[r2SCAN] Ta₁₂MoO₃₃ (C2): volume = 14 Å³ per atom